r²SCAN predicts that TiRh2Cu [P4/mmm, tetragonal] has a shear modulus of 69 GPa and a Young's modulus E of 187 GPa. r²SCAN+rVV10 predicts that BaRhBi2 [Cmcm, orthorhombic] has a shear modulus of 23.1 GPa, a Young's modulus E of 61.5 GPa, a Poisson's ratio σ of 0.33, a calculated density of 9.25 g/cc, an inverse volume compressibility of 59.5 GPa and a universal elastic anisotropy (AU) of 0.05.